We ran HSE06 on Li_Hg (site 4 of 4) in Hg4Cd3STe6 (Cm) (12.5% Li doping) and found that its calculated widest gap near the Fermi level is 0.744 eV and its calculated gap between filled and empty levels is 0.000 eV.

We ran HSE06 on F substituting for O (next to 2 Hf and 1 Mn) in HfMnO4 (P2/c) (1 in 16) (remark: not the ground state) and found that its calculated widest gap near the Fermi level is 2.626 eV, its calculated gap between filled and empty levels is 2.626 eV, its net spin moment of the cell is 13 μB and its largest spin moment on one atom is 3.433 μB.